Computed values

r²SCAN run on Y5SeS5 [C2/m] finished: absorption of a small sphere in water (400 to 700 nm) = 19 μm²/μm³, absorption of a small sphere in water (700 to 1350 nm) = 28 μm²/μm³